Computed values

When the (0001) face of CsYTe2 [P63/mmc, #194] is calculated with HSE06, as a correction to r2SCAN+rVV10 (remark: about 3.2 eV more on a face of like energy), the surface ionisation energy by HSE06 is 1.87 eV and the surface electron affinity by HSE06 at the most stable face is -0.13 eV.
When the (100) face of Bi2V4O13 [Cmc21, #36] is calculated with HSE06, as a correction to r2SCAN+rVV10, the surface ionisation energy by HSE06 is 8.96 eV and the surface electron affinity by HSE06 at the most stable face is 6.60 eV.